Calculated properties

Q: What does PBEsol with spin–orbit coupling give for L12 LaPb3?
A: The plasma frequency ωp is 5.0 eV, the rms Fermi velocity √⟨v_F²⟩ is 0.59 ×10⁶ m/s, the Fermi-level density of states g(EF) summed over spin is 0.80 per eV per atom, the electron–phonon coupling constant λ is 0.84, the transport electron-phonon coupling constant is 0.86 and the phonon energy at which the cumulative transport electron-phonon coupling reaches half its total is 7.3 meV.